## TlAg6O8(NO3) in Fmm2
r2SCAN results
avg. Bader vol. (Tl): 15.8 Å3
avg. Bader vol. (Ag): 15.8 Å3
avg. Bader vol. (N): 5.9 Å3
avg. Bader vol. (O): 11.9 Å3

## BiSnF5 in Cm, 119Sn Mössbauer spectrum
r2SCAN results
chemical isomer shift of tin relative to SnO2 or CaSnO3: 3.89 mm/s
Mössbauer quadrupole splitting of tin: 0.76 mm/s
principal EFG component Vzz at the Sn site: -9.13 ×10²¹ V/m²
asymmetry parameter of the electric field gradient at Sn: 0.16